Simulation summary

## rhombohedral Sc$_6$TeO$_{12}$ in R$\bar{3}$, No. 148, Te-site vacancy (V$_{Te}$), growth conditions giving the lowest defect formation energy
r2SCAN with HSE06 band edges results
remark: further charges may be stable
formation energy with Fermi level at valence band top (charge -2): 13.50 eV
formation energy with Fermi level at valence band top (charge -3): 16.44 eV
formation energy with Fermi level at valence band top (charge -4): 19.10 eV
formation energy with Fermi level at valence band top (charge -5): 21.66 eV
formation energy with Fermi level at valence band top (charge -6): 24.55 eV

## monoclinic K$_4$CdPd$_3$O$_8$ in C2/m, No. 12
DFT (r2SCAN) results
electrons per atom (filled shells, K 3p): 5.9
band centre from the valence band top (filled shells, K 3p): -13.75 eV
electrons per atom (filled shells, Cd 4d): 9.9
band centre from the valence band top (filled shells, Cd 4d): -7.66 eV
electrons per atom (filled shells, Pd 4d): 8.1
band centre from the valence band top (filled shells, Pd 4d): -3.43 eV